crystal  case  method  remark  result
CoAl on CdZnTe2(110)  -  r²SCAN with HSE06 band edges  this method failed a lab check: a barrier's change between two contacts on one III–V crystal; this method failed a lab check: a barrier's change between two nitrides or other such compounds on Si or Ge  electron barrier 0.611 eV; hole barrier 0.866 eV
Pm-3m RuAl(110) on Ama2 Sr2GeSe4(010)  -  r²SCAN+rVV10 with HSE06 band edges  this method failed a lab check: a barrier's change between two metals on one substrate  electron barrier 0.744 eV; hole barrier 1.89 eV
LaBr3(11-20) (P6_3/m) covered by NiS(02-21) (R3m)  -  r²SCAN+rVV10 with HSE06 band edges  this method failed a lab check: a barrier's change between two metals on one substrate  electron barrier 1.73 eV; hole barrier 2.67 eV
Mo(110)–1L-SnS2 interface  -  r²SCAN+rVV10 with HSE06 band edges  the sheet didn't stay whole; this method failed a lab check: a barrier's change between two contacts, against spectra  electron barrier 0.934 eV; hole barrier 1.529 eV
S substituting for Si at the NiSi2(110)/Si(110) interface  at a coverage of 1.59 × 10¹⁴ atoms cm⁻²  DFT-HSE06  an idealized interface; the same calculation in r2SCAN failed its lab check  electron barrier 0.35 eV; hole barrier 0.80 eV
Rb2P3(111) (Fmmm) covered by TiO(20-1) (C2/m)  -  r²SCAN+rVV10 with HSE06 band edges  this method failed a lab check: a barrier's change between two metals on one substrate  electron barrier 0.50 eV; hole barrier 0.85 eV
AgAlSe2(101) (I-42d) covered by Cu(110) (Fm-3m)  -  r²SCAN+rVV10 with HSE06 band edges  this method failed a lab check: a barrier's change between two metals on one substrate  electron barrier 0.872 eV; hole barrier 1.44 eV
HfN in contact with β-Ga2O3(001)  -  r²SCAN with HSE06 band edges  this method failed its lab check  electron barrier -0.14 eV; hole barrier 4.33 eV
W(110)/rock salt-structured NaF(001) interface  -  r²SCAN+rVV10 with HSE06 band edges  -  electron barrier 3.39 eV
La2O2Te(102) (I4/mmm) covered by Sb2Te(0001) (P-3m1)  -  r²SCAN+rVV10 with HSE06 band edges  this method failed a lab check: a barrier's change between two metals on one substrate  electron barrier 2.33 eV; hole barrier 0.29 eV
ScSi in contact with Si(111), with interfacial Ca  -  r²SCAN with HSE06 band edges  this method failed its lab check  electron barrier 0.45 eV; hole barrier 0.67 eV
Ba in contact with GaP(110)  -  r²SCAN with HSE06 band edges  this method failed a lab check: a barrier's change between two contacts on one III–V crystal; this method failed a lab check: a barrier's change between two nitrides or other such compounds on Si or Ge  electron barrier 1.06 eV; hole barrier 1.17 eV